Compound	Symmetry	System	Method	Calculated widest gap near the Fermi level [eV]	Calculated gap between filled and empty levels [eV]
monoclinic AlAs3BGa	Pm, no. 6	point defect Si_Ga (site 1 of 2), 1/4 substitution	HSE06	1.228	0.000
hexagonal CSScY	P6_3mc, no. 186	-	r2SCAN	0.212	0.212